Simulation summary

BiInSn2Se5 [Cmc2_1]; r2SCAN+rVV10; in-plane electron effective mass 0.28 mₑ; m*_DOS (electrons) 0.69 mₑ; NC (300 K) 1.4e+19 cm⁻³; energy separation to the next conduction band 0.23 eV; hole effective mass mp* 0.85 mₑ; in-plane hole effective mass m*h,∥ 0.65 mₑ
CuAu-I ordered InGaAs2; r2SCAN+rVV10; electron effective mass 0.04 mₑ
beta-plumbous oxide [Pbcm]; rev-vdW-DF2; barrier height for layer gliding 3.05 meV/Å^2; interlayer sliding barrier (at the harder gap if there are two) 3.05 meV/Å^2
La8Co4Ag [C2/m]; r2SCAN; plasma energy ħω_p 1.97 eV; vF,rms 2.33 ×10⁵ m/s; λ × ρ0 32.2 ×10⁻¹⁶ Ω m²; minimum plasma frequency 1.71 eV; ωp,max 2.30 eV; best-axis ρλ 24.4 ×10⁻¹⁶ Ω m²
SrCeScO4 [Cmc21]; r2SCAN+U shifted to the HSE06 gap; static refractive index n(0) 1.92; high-frequency dielectric constant ε∞ 3.69; 589 nm refractive index 1.95; Δn(λ → ∞) 0.045; birefringence Δn at 589 nm 0.046; Abbe number 46
Sr8CrSn7O24 [P-1]; r2SCANh; volume 12.9 Å³/atom
tetragonal tin monophosphide; PBEsol + spin-orbit coupling; plasma energy ħω_p along a 8.8 eV; c-axis plasma frequency 3.6 eV
Sc3S4 [Cmmm], wavelength: 1064, thickness: 10; PBEsol; minimum ħω_p over polarizations 3.52 eV; middle principal plasma frequency normalised by the highest 0.97; spectral width of the transparent region above the lowest plasmon frequency 0.86 eV; optical reflectance for 1064 nm light 51 %; plasmonic figure of merit −ε′/ε″ at 1064 nm 1.42; CIELAB L* 59
SiO2 (silicon(IV) oxide) [R32]; PBEsol; min. optical phonon freq. at Γ (imag. as negative) 42.52 cm-1
BaSr2O3 [P-3m1]; r2SCAN+D3(BJ); electron effective mass 0.54 mₑ
cubic GaSb (110) covered by orthorhombic PdSi (111); r2SCAN+rVV10 (remark: this method failed a lab check: work of separation); work of separation W_sep 1.34 J/m²
zinc-blende cadmium monosulfide, Ta at an interstitial site; DD-RSH-CAM (remark: further charges may be stable); (2+/1+) charge transition level above the VBM 2.19 eV; (2+/1+) charge transition level below the CBM 0.49 eV